First-principles data

Q: What does r2SCAN+rVV10 give for Ba₄PoSe₃ (Pmmm)?
A: The mean Bader basin volume (Ba) is 29.1 Å³, the mean Bader basin volume (Po) is 55.0 Å³ and the mean Bader basin volume (Se) is 45.4 Å³.

Task: estimate the HSE result for Li₃Fe₂O₆ (lithium iron oxide) (C2/m).
Answer: sizes of the largest moments within atomic spheres (Fe) 3.07 μB

Task: estimate the r2SCAN+D3(BJ) result for neutral antisite tellurium on the platinum sublattice (site 4 of 4) in Pt₂Se₃Te (P3m1) (36-atom cell) (remark: doubtful: the average over energy may be far from the value at the Fermi level itself, and can even change the other way).
Answer: density of states within about 0.4 eV of the Fermi level 0.306 states/eV per atom

Q: What does r²SCAN give for MgZr(PO₄)₂·4H₂O (P-1)?
A: The hydrostatic bulk modulus is 42.2 GPa.

Q: What does r²SCAN give for Na₂CuTlF₆ (sodium copper thallium fluoride) (Fm-3m)?
A: The density is 4.585 g/cm³, the mean distance to the nearest neighbour is 2.225 Å, the lattice constant a is 8.526 Å and the mean distance from the Na site to its 12 nearest neighbours is 3.018 Å.

Q: What does Boltzmann equation in r2SCAN+rVV10, with Cd's mass set to 24.3 give for CdSiN₂ (Pna2₁) (temperature: 300, mass of: Cd, mass: 24.3)?
A: The mean lattice thermal conductivity at 300 K by the Boltzmann equation in r2SCAN, with one element's mass changed is 41.71 W/(m K), the lattice thermal conductivity in its best direction at 300 K by the Boltzmann equation in r2SCAN, with one element's mass changed is 44.59 W/(m K), the lattice thermal conductivity in its worst direction at 300 K by the Boltzmann equation in r2SCAN, with one element's mass changed is 37.19 W/(m K), the ratio of the best direction's lattice thermal conductivity to the worst's at 300 K by the Boltzmann equation in r2SCAN, with one element's mass changed is 1.20, the mean lattice thermal conductivity with one isotope of each element at 300 K by the Boltzmann equation in r2SCAN, with one element's mass changed is 42.29 W/(m K) and the mean width of the phonons, as a share of their frequency, at 300 K by the Boltzmann equation in r2SCAN, with one element's mass changed is 0.56 %.

Q: What does r²SCAN give for Pd₃SnO₈ (palladium tin oxide) (P2₁/c)?
A: The density is 7.21 g/cm³ and the cohesive energy is 3.97 eV/atom.

Q: What does r2SCAN+DMFT at 600 K with a fixed double counting give for intermetallic Fe₅Ga₃ (Cmmm)?
A: The magnetic ions' share of the states at the poorer edge of the gap by DMFT, taken as 0 if there is no gap or a wide band sets it is 0.00 % and the mean lasting moment of the Fe atoms by DMFT is 1.79 μB.